formula	symmetry	case	theory	remark	result
Y3Co2Ag	P4/mmm	-	DFT-r2SCAN	-	ΔHf -0.19 eV/atom
SrAl2Ge2	P-3m1	-	DFT-HSE06	-	theoretical band-gap energy 0.00 eV
zircon-type ErPO4	-	S incorporated on the O sublattice, in the growth regime where the defect forms most readily	r²SCAN with HSE06 band edges	further charges may be stable	defect formation energy at mid-gap 2.06 eV
K3(AsF6)Cl2	C2/m	-	r²SCAN shifted to the HSE06 gap	-	refractive index extrapolated to infinite wavelength 1.44; high-frequency dielectric constant ε∞ 2.08; optical constant n at 589 nm 1.45; long-wavelength birefringence 0.011; birefringence Δn at 589 nm 0.012; Abbe value 60